First-principles data

formula & space group & theory & result \\
\hline
Hf2MgN & No. 160 & MACE-MPA-0 (machine-learned potential) & volume of the conventional unit cell (hexagonal axes, 12 atoms) 205.1 Å³; volume per atom 17.10 Å³ \\
indium monobismuthide & No. 129 & r2SCAN+rVV10 & volume of the conventional unit cell (Z = 2) 122.0 Å³ \\
RhNiCr & No. 63 & DFT-r2SCAN & volume of the conventional unit cell 149.8 Å³; number of formula units Z 4; volume per atom 12.48 Å³ \\
Hg4SnS2Te3 & No. 107 & DFT-r2SCAN & volume of the conventional unit cell 534.8 Å³; number of formula units Z 2 \\
Os7Co & No. 187 & DFT-r2SCAN & volume of the conventional unit cell (8 atoms) 109.0 Å³ \\
MgSbSe2I & C2/m & DFT-r2SCAN & volume of the conventional unit cell 568.2 Å³; number of atoms in the cell 20 \\
Ti3S & No. 63 & DFT-r2SCAN & volume of the conventional unit cell 240.0 Å³; number of formula units Z 4; volume per atom 15.00 Å³ \\
VSiC2 & P3m1 & DFT-PBEsol & volume of the conventional unit cell (Z = 2) 86.44 Å³ \\
LiPd2In & Fm-3m & DFT-HSE06 & volume of the conventional unit cell (16 atoms) 250.6 Å³ \\
NiSc3 & No. 62 & DFT-r2SCAN & volume of the conventional unit cell 328.2 Å³; number of atoms in the cell 16 \\
PbFCl & No. 216 & PET-OMAD-S (machine-learned potential) & volume of the conventional unit cell (12 atoms) 274.3 Å³; volume per atom 22.86 Å³ \\
Al4Ru5Ti & No. 123 & PET-MAD-S 1.6 (machine-learned potential) & volume of the conventional unit cell 135.1 Å³; number of atoms in the cell 10; volume per atom 13.51 Å³ \\
SrCu2In5 & Immm & DFT-r2SCAN & volume of the conventional unit cell (16 atoms) 366.7 Å³; volume per atom 22.92 Å³ \\
InBiSe & P21/m & rVV10 & volume of the conventional unit cell 202.6 Å³; number of formula units Z 2 \\
Zn5Ca & No. 191 & CHGNet 0.3.0 (machine-learned potential) & volume of the conventional unit cell 107.3 Å³; number of formula units Z 1 \\
ordered Ga0.4Al0.6P & No. 160 & PET-OMat-S (machine-learned potential) & volume of the conventional unit cell (hexagonal axes) 626.2 Å³; number of atoms in the cell 30; volume per atom 20.87 Å³ \\
Bi2Mg2Sr & No. 139 & SCAN & volume of the conventional unit cell 305.9 Å³; number of atoms in the cell 10 \\
ordered Hf0.25Zr0.75O2 & No. 121 & M06-SX & volume of the conventional unit cell 270.3 Å³; number of atoms in the cell 24 \\
HfWCo2Si2 & P-4m2 & DFT-r2SCAN & volume of the conventional unit cell 88.32 Å³; number of formula units Z 1 \\
In4N2PAs & No. 121 & PET-OMAD-S (machine-learned potential) & volume of the conventional unit cell 329.6 Å³; number of atoms in the cell 16 \\
CuAg7 & No. 225 & DFT (LDA) & volume of the conventional unit cell (Z = 4) 497.8 Å³; volume per atom 15.56 Å³ \\
strontium hydride fluoride & No. 216 & PET-OMat-S (machine-learned potential) & volume of the conventional unit cell (Z = 4) 201.7 Å³; volume per atom 16.80 Å³ \\
Nb3Ti3Ge4 & No. 38 & DFT-r2SCAN & volume of the conventional unit cell (Z = 2) 326.0 Å³ \\
VSiO3 & C2/c & r2SCAN+rVV10 & volume of the conventional unit cell 413.2 Å³; number of atoms in the cell 40 \\
TiHf2As3 & No. 164 & DFT-r2SCAN & volume of the conventional unit cell 114.4 Å³; number of atoms in the cell 6 \\
Ir2Pd2CoNi3Si4 & Amm2 & DFT-PBEsol & volume of the conventional unit cell 293.4 Å³; number of formula units Z 2 \\
RbKTe2 & Pmc21 & r2SCAN+rVV10 & volume of the conventional unit cell 294.6 Å³; number of formula units Z 2 \\
Ni3Pd2PtCo4 & No. 99 & DFT-PBEsol & volume of the conventional unit cell 118.7 Å³; number of formula units Z 1; volume per atom 11.87 Å³ \\
SnBaO2 & No. 59 & MACE-MPA-0 (machine-learned potential) & volume of the conventional unit cell (8 atoms) 203.7 Å³ \\
Nb2LiSe4 & No. 164 & DFT-r2SCAN & volume of the conventional unit cell (7 atoms) 143.7 Å³ \\
CuBaSeF & No. 67 & DFT-HSE06 & volume of the conventional unit cell (16 atoms) 362.7 Å³; volume per atom 22.67 Å³ \\
Sc2AsPSe8 & C2 & DFT (LDA) & volume of the conventional unit cell (24 atoms) 566.1 Å³ \\